{"formula": "orthorhombic GaGeTi", "sg": "Cmcm", "xc": "DFT (r2SCAN)", "imaginary part of the interband dielectric function at 0.5 eV": 33, "imaginary part of the interband dielectric function at 0.75 eV": 21, "imaginary part of the interband dielectric function at 1 eV": 22, "imaginary part of the interband dielectric function at 1.25 eV": 21, "imaginary part of the interband dielectric function at 1.5 eV": 23, "imaginary part of the interband dielectric function at 2 eV": 23}
{"formula": "BeTe", "sg": "F-43m", "case": "interstitial Li", "xc": "hybrid DFT (HSE06)", "ε(+1/0) − Ev [eV]": 2.62, "Ec − ε(+1/0) [eV]": 0.08}
{"formula": "orthorhombic gadolinium tritelluride (GdTe₃)", "sg": "Cmcm", "xc": "r2SCAN+rVV10", "G [GPa]": 25, "Young's modulus [GPa]": 64}
{"formula": "Sc3Ge2", "sg": "P4/mbm", "xc": "DFT (r2SCAN)", "G [GPa]": 58, "Young's modulus [GPa]": 144}
{"formula": "monoclinic ErSe₆Sm₂Tl₃", "sg": "C2/m", "xc": "hybrid DFT (HSE06)", "remark": "4f levels left out", "computed direct gap Eg^dir [eV]": 2.22, "computed electronic band gap Eg with SOC included [eV]": 1.65, "computed Eg^dir (with SOC) [eV]": 2.04}
{"formula": "tetragonal AlAuPd₂", "sg": "P4/mmm", "xc": "SG4", "minimum optical phonon frequency ω_min at the Γ point (imaginary modes negative) [cm⁻¹]": 94.92}
{"formula": "monoclinic sodium manganate(VII) (NaMnO₄)", "sg": "P2₁/c", "xc": "DFT (r2SCAN)", "mh* (11° from c*) [m_e]": 6.8, "mh at 11° to [100] [m_e]": 25, "mh* along b [m_e]": 34}
{"formula": "HfPd4Zn3", "sg": "Pmma", "xc": "DFT (r2SCAN)", "closest Pd–Zn contact distance [Å]": 2.67, "closest Hf–Pd contact distance [Å]": 2.74}
{"formula": "monoclinic MnNa₂S₆Zr₂", "sg": "C2/m", "xc": "DFT (r2SCAN)", "mean Mn spin magnetic moment including the spin polarization it induces [Bohr magnetons]": 5}
{"formula": "gahnite (zinc aluminate)", "xc": "QSGW", "minimum direct band gap (QSGW) [eV]": 8.65}
{"formula": "Pmc21 AlGaN2(100) [wurtzite (11-20)] on P2/c GdTaO4(001)", "xc": "r2SCAN+rVV10 with HSE06 band edges", "remark": "4f levels left out", "hole barrier from AlGaN₂ into GdTaO₄ [eV]": 1.16, "electron barrier from GdTaO₄ into AlGaN₂ [eV]": -0.06}
{"formula": "tetragonal In₆La₂RhSn₂", "sg": "P4/mmm", "xc": "DFT (r2SCAN)", "lightness (L*)": 83, "CIE a*": -1, "CIELAB b*": 1, "chroma (C*ab)": 2}